At the PET-OMat-S (machine-learned potential) level, AgSbSe in Pmn2_1, #31 shows a unit cell volume (6 atoms) of 153.6 Å³.
According to DFT-r2SCAN, Cs2LiAlBr6 in Fm-3m has a unit cell volume (Z = 4) of 1224 Å³.
At the r2SCAN+rVV10 level, the strontium bismuth oxide Sr6Bi3O2 in I4/mmm, #139 shows a volume of the conventional unit cell of 674.7 Å³ and a number of formula units Z of 2.
At the PET-OMat-S (machine-learned potential) level, the iridium cobalt nickel germanide Ir2CoNiGe8 in I4/mmm, #139 shows a cell volume V of 397.8 Å³, a number of atoms in the cell of 24 and a volume per atom of 16.57 Å³.
At the r2SCAN+rVV10 level, the lutetium scandium indium oxide Lu2ScInO in P4/mmm, #123 shows a volume of the unit cell (5 atoms) of 94.30 Å³.
At the DFT-PBE level, O4SiSn in P321, #150 shows a conventional cell volume of 239.4 Å³ and a number of formula units Z of 2.
According to DFT-r2SCAN, the Nb-Ru-Ir compound Nb2Ru2Ir in P4/m, #83 has a unit-cell volume (Z = 2) of 154.4 Å³.
According to MACE-MPA-0 (machine-learned potential), the Ag-Cu-Bi compound AgCu3Bi3 in I4mm, #107 has a unit cell volume (14 atoms) of 301.4 Å³ and a volume per atom of 21.53 Å³.
At the r2SCAN+rVV10 level, RbAg2PSe3S in Cm shows a unit cell volume of 399.7 Å³ and a number of formula units Z of 2.
At the DFT-r2SCAN level, the lead cadmium sulfide PbCd6S7 in R3m, #160 shows a volume of the conventional unit cell (hexagonal axes, Z = 3) of 1120 Å³ and a volume per atom of 26.66 Å³.
At the DFT-HSE06 level, C2Er2Te in C2/c, #15 shows a cell volume of 386.2 Å³ and a number of atoms in the cell of 20.
According to DFT-PBEsol, the scandium indium aluminum nitride Sc2In2Al3N7 in Cm, #8 has a conventional cell volume (28 atoms) of 293.3 Å³.
According to DFT-r2SCAN, the palladium oxide Pd2O3 in Cmmm, #65 has a conventional cell volume (Z = 4) of 227.2 Å³.
According to DFT-HSE06, trigonal As2Mg3 has a conventional cell volume of 105.9 Å³, a number of formula units Z of 1 and a volume per atom of 21.18 Å³.
At the r2SCAN0 level, rock-salt SeYb in Fm-3m, #225 shows a unit cell volume (Z = 4) of 209.7 Å³.
According to PET-OMat-S (machine-learned potential), Heusler LuCu2In in Fm-3m has a volume of the unit cell of 279.2 Å³, a number of formula units Z of 4 and a volume per atom of 17.45 Å³.